Calculated properties

| compound | symmetry | theory | remark | highest zone-center phonon [cm-1] |
|---|---|---|---|---|
| Ta2Ti3Mn | R-3m | MACE-MPA-0 (machine-learned potential) | without LO-TO splitting | 276 |